[r2SCAN] B2 LuAu (space group Pm-3m), -1.5% biaxial strain in the (001) plane: N(E) within ~0.2 eV of EF = 0.459 states/eV per atom, average Fermi velocity = 7.746 10⁵ m/s, Drude plasma energy ħω_p averaged over directions = 6.221 eV, in-plane Drude plasma frequency = 6.150 eV, unscreened plasma frequency along c = 6.359 eV, direction-averaged ρλ = 11.03 10⁻¹⁶ Ω m²
[PBEsol+SOC] cubic zirconium(IV) carbide: N(E) within ~0.2 eV of EF = 0.149 states/eV per atom